Simulation summary

- KP<sub>8</sub> (space group P1): r2SCAN+rVV10 volume of the unit cell 470.3 Å³, number of atoms in the cell 18
- ordered In<sub>0.5</sub>Al<sub>0.5</sub>Sb (space group P3m1): r2SCAN+rVV10 unit-cell volume (4 atoms) 127.2 Å³